DFT results

As2Mo2O12Sr in P21/c, #14 was studied in G0W0 from r2SCAN, before the exciton, where its calculated G₀W₀ quasiparticle gap (excitonic effects neglected) equals 5.28 eV.